Simulation summary

formula, symmetry, functional, result
KZnP, P-6m2, PET-MAD-S 1.6 (machine-learned potential), unit cell volume 72.19 Å³; number of formula units Z 1
potassium calcium chloride, Cmcm, r2SCAN, unit cell volume 551.4 Å³; number of atoms in the cell 20
Pb3CdS4, Pmn21, PBEsol, unit cell volume 390.7 Å³; number of atoms in the cell 16
Ge2BiGaTe5, P3m1, rev-vdW-DF2, unit cell volume (Z = 1) 259.7 Å³
cubic perovskite barium zirconate, -, PBE, unit cell volume (5 atoms) 75.62 Å³
Li6PO5Br, F-43m, HSE06, unit cell volume 566.6 Å³; number of atoms in the cell 52; volume per atom 10.90 Å³
Ce3Co2Zn2, C2/m, PBEsol, unit cell volume 271.1 Å³; number of formula units Z 2
Y2In2S, R-3m, r2SCAN, unit cell volume (hexagonal axes) 398.1 Å³; number of atoms in the cell 15; volume per atom 26.54 Å³